Calculated properties

| Crystal | Symmetry | Theory | Net magnetic moment [μB/formula unit] |
|---|---|---|---|
| orthorhombic MgIrAl | Pnma | r2SCAN | 0.00 |